DFT results

1. MnFeSiN3 in Cc: DFT (r2SCAN) maximum magnetic moment on an individual atom 3.67 Bohr magnetons, saturation magnetization 0.00 T
2. Nd2Ru2Al2B in I4/mmm: DFT (PBE) (remark: 4f moments left out) magnetic moment per atom 0.00 μ_B/atom